Task: estimate the HSE06 result for BaLaAs2S6 in No. 14.
Answer: calculated E_g^dir 2.84 eV and calculated band gap with SOC 2.34 eV

Task: estimate the r2SCAN result for NaGeS2 in No. 10.
Answer: calculated E_g^dir 1.38 eV

Task: estimate the HSE06 result for Li2PbThBr8 in P-1.
Answer: calculated E_g^dir 4.49 eV, calculated band gap with SOC 3.80 eV and calculated lowest direct energy gap with spin–orbit effects 3.82 eV

Q: What does HSE06 give for Rb6Si2O7 in No. 14?
A: The calculated E_g^dir is 4.84 eV and the calculated band gap with SOC is 4.84 eV.

Task: estimate the HSE06+D3 result for Zn4TeSe3 in No. 215.
Answer: calculated E_g^dir 2.17 eV, calculated band gap with SOC 1.97 eV, D_calc 5.54 g/cm^3 and energy relative to competing phases 19 meV/atom

Q: What does r2SCAN give for RbKReH9 in No. 62?
A: The calculated E_g^dir is 5.57 eV and the calculated band gap with SOC is 5.46 eV.

Q: What does HSE06 give for Cs2AgCdCl5 in No. 36?
A: The calculated E_g^dir is 3.89 eV and the calculated band gap with SOC is 3.83 eV.

Task: estimate the HSE06 result for KCdAsF6 in No. 149.
Answer: calculated E_g^dir 5.67 eV and calculated band gap with SOC 5.62 eV

Task: estimate the r2SCAN result for Sr4CoP3 in P21/m.
Answer: calculated E_g^dir 0.79 eV

Q: What does r²SCAN+D4 give for C16H17O2N in No. 4?
A: The calculated E_g^dir is 3.73 eV.

Task: estimate the HSE06 result for LaGdZn2As2O2 in No. 99.
Answer: calculated E_g^dir 1.53 eV

Q: What does r2SCAN give for orthorhombic KCdF3 in No. 62?
A: The calculated E_g^dir is 4.11 eV.

Q: What does r²SCAN+U+rVV10 give for C7H11NNiO8 in No. 2?
A: The calculated E_g^dir is 2.69 eV.

Q: What does HSE06 give for Na4CdP2 in Cc?
A: The calculated E_g^dir is 1.23 eV.

Q: What does HSE06 give for Sr2CrAmO6 in No. 14?
A: The calculated E_g^dir is 1.84 eV.

Task: estimate the HSE06 result for Zn3AsICl2 in No. 6.
Answer: calculated E_g^dir 2.28 eV, calculated band gap with SOC 2.26 eV and calculated lowest direct energy gap with spin–orbit effects 2.26 eV

Q: What does HSE06 give for Ba2As6O11 in P-1?
A: The calculated E_g^dir is 4.58 eV and the calculated band gap with SOC is 4.47 eV.

Task: estimate the HSE06 result for CsV2O5 in P21/c.
Answer: calculated E_g^dir 3.27 eV

Q: What does optB88-vdW give for CsSnI3 in No. 62 (remark: it relaxed far from the starting structure)?
A: The calculated E_g^dir is 0.98 eV.

Task: estimate the HSE06 result for C7H4CdN4O3 in No. 14.
Answer: calculated E_g^dir 4.52 eV and calculated band gap with SOC 4.51 eV

Q: What does GW (G0W0@r²SCAN) give for Sr4SeS3 in No. 12?
A: The calculated E_g^dir is 4.58 eV, the quasiparticle renormalization factor Z at the VBM is 0.79, the quasiparticle renormalization factor Z at the CBM is 0.82, the calculated band gap with SOC is 4.15 eV and the calculated lowest direct energy gap with spin–orbit effects is 4.53 eV.

Q: What does HSE06 give for Ba5Bi3 in No. 193?
A: The calculated E_g^dir is 0.20 eV.

Q: What does r2SCAN give for Eu2SiO3Cl2 in I4/m?
A: The calculated E_g^dir is 0.98 eV.

Task: estimate the HSE06 result for TlGeClF6 in P1.
Answer: calculated E_g^dir 2.82 eV, calculated band gap with SOC 2.76 eV and calculated lowest direct energy gap with spin–orbit effects 2.83 eV

Q: What does r²SCAN+rVV10 give for C14H8Cl2FeN5S2 in No. 2?
A: The calculated E_g^dir is 1.10 eV.

Task: estimate the HSE06+D3 result for w-InN.
Answer: calculated E_g^dir 0.81 eV
When it is measured, the band gap is 0.7 eV (wurtzite, 298 K, approximate).

Task: estimate the HSE06 result for K2PaSb2Se6 in No. 12.
Answer: calculated E_g^dir 2.10 eV

Task: estimate the HSE06 result for CsMgWN3 in No. 20.
Answer: calculated E_g^dir 2.21 eV

Task: estimate the r2SCAN result for CaMgBe2H8 in No. 147.
Answer: calculated E_g^dir 4.81 eV

Q: What does HSE06 give for PbHfGeO5 in C2/c?
A: The calculated E_g^dir is 4.52 eV, the calculated band gap with SOC is 4.04 eV and the calculated lowest direct energy gap with spin–orbit effects is 4.23 eV.

Task: estimate the r2SCAN result for distorted-rutile NbO2 in No. 88.
Answer: calculated E_g^dir 0.80 eV

Q: What does HSE06 give for HgMn(SeCN)4 in I-4?
A: The calculated E_g^dir is 3.46 eV and the calculated band gap with SOC is 3.19 eV.